First-principles data

At the r²SCAN+rVV10 level, a (101̄0)-oriented surface of K₆HgSe₄ (P6₃mc) (K-terminated, with 2 K beneath, from the bulk band edges) shows an E_vac − E_VBM of 3.1 eV.
At the hybrid DFT (HSE06) level, a (211)-oriented surface of cesium hydrosulfide (I4/m) (H-terminated, with Cs₂S₂ beneath, from the bulk band edges) shows an E_vac − E_VBM of 5.1 eV.
At the DFT (r2SCAN) level, a (101)-oriented surface of CuGaSeS (I2₁2₁2₁) (Cu-terminated, with S beneath, from the bulk band edges) shows an E_vac − E_VBM of 5.2 eV.
According to r²SCAN+rVV10, a (001)-oriented surface of tolovkite (IrSbS) (film thickness 15.1 Å) has an E_vac − E_VBM of 5.2 eV.
At the DFT (r2SCAN) level, a (110)-oriented surface of BaCu₃InS₄ (Ama2) (terminated by 3 S, with CuS beneath, from the bulk band edges) shows an E_vac − E_VBM of 4.8 eV.
According to r²SCAN+rVV10, a (010)-oriented surface of Cu₂HgSiTe₂Se₂ (Fmm2) (terminated by half a layer of Cu, with Te beneath, from the bulk band edges) has an E_vac − E_VBM of 5.2 eV.
According to DFT (r2SCAN), a (112̄0)-oriented surface of CdGeTeO₆ (P312) (film thickness 7.6 Å) has an E_vac − E_VBM of 7.5 eV.
According to hybrid DFT (HSE06), a (001)-oriented surface of Ba₂ZnF₆ (Cmce) (terminated by half a layer of F, with F beneath, from the bulk band edges) has an E_vac − E_VBM of 8.6 eV.
According to DFT (r2SCAN), a (101)-oriented surface of Ag₂GaBS₄ (I4̄) (S-terminated, with B beneath, from the bulk band edges) has an E_vac − E_VBM of 6.1 eV.
According to hybrid DFT (HSE06), the (001) surface of ScGaO3 (C2/c) (ending in 3 O over Ga, from the bulk band edges) has an E_vac − E_VBM of 7.6 eV.
At the r²SCAN+rVV10 level, a (101̄)-oriented surface of Er(OH)₂Cl (P2₁/m) (terminated by Cl (out of OCl), with Er, O (out of OCl) and H beneath, from the bulk band edges) (remark: 4f levels left out) shows an E_vac − E_VBM of 8.9 eV.
At the hybrid DFT (HSE06) level, the (010) surface of Ag3FeF8 (P1) (ending in F over AgF, from the bulk band edges) shows an E_vac − E_VBM of 8.1 eV.